{"compound": "Mn-Pt-Cu-Ga compound MnPtCuGa", "space_group": "F4̄3m", "method": "r²SCAN", "shortest Mn–Cu distance [Å]": 2.63, "shortest Mn–Pt distance [Å]": 2.63, "shortest Pt–Ga distance [Å]": 2.63}
{"compound": "Si3CCl7", "space_group": "C2/c", "method": "r2SCAN+rVV10", "shortest Si–C distance [Å]": 1.85, "shortest Si–Cl distance [Å]": 2.02}